Q: What does Boltzmann equation in PET-MAD, on a structure that the potential relaxed and DFT didn't give for AlSiCN (P3m1) (temperature: 300, grain: 20)?
A: The κC/(κP + κC) at 300 K (phonon BTE, ML potential) is 0.63 %, the four-phonon scattering fraction for heat-carrying phonons at 300 K (BTE, MLIP) is 1.7 %, the MFP below which phonons contribute 50% of κ_lat at 300 K (ML potential, BTE) is 193.1 nm, the BTE-calculated a-axis lattice thermal conductivity κL at T = 300 K using a machine learning potential (MLP) is 255.14 W m-1 K-1, the BTE-calculated LTC along the b axis at 300 K using a machine-learning force field (MLFF) is 255.14 W m-1 K-1 and the MLIP-based BTE lattice thermal conductivity along c at 300 K is 189.96 W m-1 K-1.

Task: estimate the Boltzmann equation in PET-MAD, on a structure that the potential relaxed and DFT didn't result for HfMo3O8 (P3m1) (temperature: 300).
Answer: κC/(κP + κC) at 300 K (phonon BTE, ML potential) 2.24 %, four-phonon scattering fraction for heat-carrying phonons at 300 K (BTE, MLIP) 3.1 %, MFP below which phonons contribute 50% of κ_lat at 300 K (ML potential, BTE) 54.1 nm, BTE-calculated a-axis lattice thermal conductivity κL at T = 300 K using a machine learning potential (MLP) 12.07 W m-1 K-1, BTE-calculated LTC along the b axis at 300 K using a machine-learning force field (MLFF) 12.07 W m-1 K-1 and MLIP-based BTE lattice thermal conductivity along c at 300 K 10.04 W m-1 K-1

Q: What does Boltzmann equation in PET-OMat, on a structure that the potential relaxed and DFT didn't give for cubic nickel germanate (Ni2GeO4) (Fd-3m, cubic) (temperature: 300)?
A: The κC/(κP + κC) at 300 K (phonon BTE, ML potential) is 1.78 %, the four-phonon scattering fraction for heat-carrying phonons at 300 K (BTE, MLIP) is 2.9 %, the MFP below which phonons contribute 50% of κ_lat at 300 K (ML potential, BTE) is 124.1 nm, the BTE-calculated a-axis lattice thermal conductivity κL at T = 300 K using a machine learning potential (MLP) is 28.69 W m-1 K-1, the BTE-calculated LTC along the b axis at 300 K using a machine-learning force field (MLFF) is 28.69 W m-1 K-1 and the MLIP-based BTE lattice thermal conductivity along c at 300 K is 28.69 W m-1 K-1.

Q: What does Boltzmann equation in PET-MAD, on a structure that the potential relaxed and DFT didn't give for tetragonal Ag2CdSnS4 (I-4, tetragonal) (temperature: 300)?
A: The κC/(κP + κC) at 300 K (phonon BTE, ML potential) is 22.15 %, the four-phonon scattering fraction for heat-carrying phonons at 300 K (BTE, MLIP) is 39.6 %, the MFP below which phonons contribute 50% of κ_lat at 300 K (ML potential, BTE) is 9.0 nm, the BTE-calculated a-axis lattice thermal conductivity κL at T = 300 K using a machine learning potential (MLP) is 0.52 W m-1 K-1, the BTE-calculated LTC along the b axis at 300 K using a machine-learning force field (MLFF) is 0.52 W m-1 K-1 and the MLIP-based BTE lattice thermal conductivity along c at 300 K is 0.55 W m-1 K-1.